Calculations on CdTe<sub>5</sub> (P2/m) with OFR2 yield a mean density of states in a window of roughly ±0.4 eV centred on E<sub>F</sub> of 0.444 states/eV per atom. Calculations on CuNiRh<sub>2</sub> (I-4m2) with r2SCAN yield a net magnetization of 0.00 μB per atom. Calculations on AgCl<sub>3</sub>Co (C2/c) with r2SCAN+U+rVV10 yield an E(VB) − E(VB−1) in the spin channel of the valence-band maximum of 0.01 eV. With r2SCAN, we obtain for Co<sub>8</sub>IrZr<sub>3</sub> (R3m) a (ρλ)_max (worst transport axis) of 34.5 ×10⁻¹⁶ Ω m² and a spin polarization P of the electric current of 65 %. With HSE06, we obtain for the ZnSnSb<sub>2</sub>(100) (I-42d)/CuInTe<sub>2</sub>(001) (I-42d) heterojunction, lattice match 2 (remark: not checked against measurements) a VBO (ZnSnSb<sub>2</sub> relative to CuInTe<sub>2</sub>) of 0.08 eV and a CBO (ZnSnSb<sub>2</sub> relative to CuInTe<sub>2</sub>) of -0.39 eV. Calculations on Au<sub>2</sub>GeNiO<sub>4</sub> (P2/m) with r2SCAN+U yield an E(VB) − E(VB−1) in the spin channel of the valence-band maximum of 0.09 eV. With r2SCAN with HSE06 band edges, we obtain for C<sub>O</sub> in BaO<sub>7</sub>Te<sub>2</sub>Zn (Ama2) (site 4b at 0.25 0.48 0.97, in the growth that favours it most) (remark: further charges may be stable) a defect formation energy at the valence band maximum (q = 0) of 6.01 eV. With r2SCAN+rVV10, we obtain for C<sub>10</sub>H<sub>12</sub>Cl<sub>2</sub>O<sub>4</sub> (P2<sub>1</sub>/c) a CBM effective mass of 4.10 m0. Calculations on Cu<sub>3</sub>Ge<sub>4</sub>PdY<sub>2</sub> (P-4m2) with r2SCAN yield an atomic volume of 17.1 Å3/atom. Calculations on CdO<sub>6</sub>SeSn (P312) with PBEsol (remark: doubtful) yield an orientationally averaged electronic relative permittivity ε<sub>r</sub>,∞ of 4.580, a directionally averaged long-wavelength refractive index of 2.140 and an optical anisotropy Δn (n<sub>e</sub> − n<sub>o</sub>) of -0.136. With r2SCAN, we obtain for HfZrAu2Ga2 (P-6m2) a (ρλ)_max (worst transport axis) of 42.7 ×10⁻¹⁶ Ω m². With r2SCAN+rVV10, we obtain for C<sub>18</sub>H<sub>18</sub>O<sub>5</sub> (C2) a formation enthalpy of -0.23 eV per atom.